Compound, Symmetry, Functional, Electron m* (∥ a) [m0], Electron effective mass along the b axis [m0], Conduction-band effective mass along c [m0]
NaGaCl2F2, Cmcm, r²SCAN, 0.48, 0.55, 0.81